Computed values

Calculations on AgYF<sub>2</sub>I<sub>2</sub> (R3m) with PBE+D3(BJ) yield a conventional cell volume (hexagonal axes) of 480.6 Å³ and a number of atoms in the cell of 18.

Calculations on Zr5Mn4Au (P4/mmm) with DFT-r2SCAN yield a conventional cell volume of 191.5 Å³ and a number of atoms in the cell of 10.